Simulation summary

We ran DFT-PBEsol on CdZnTe$_2$ (space group No. 122) and found that its conventional cell volume is 495.1 Å³, its number of atoms in the cell is 16 and its volume per atom is 30.95 Å³.
We ran r2SCAN+D4 on Bi3Se4 (space group R-3m) and found that its cell volume V (hexagonal axes) is 616.6 Å³ and its number of atoms in the cell is 21.